First-principles data

## SbSBr in No. 62
PET-OMAD-S+D3(BJ) (machine-learned potential) results
cell volume (12 atoms): 288.0 Å³

## Ti3Mo3Cu7 in R3m
DFT-LDA results
cell volume (hexagonal axes, 39 atoms): 500.6 Å³

## La10OSe14 in I41/acd
rev-vdW-DF2 results
cell volume (Z = 8): 5306 Å³
volume per atom: 26.53 Å³

## C₂ClNO in No. 2
rev-vdW-DF2 results
cell volume: 171.7 Å³
number of atoms in the cell: 10
volume per atom: 17.17 Å³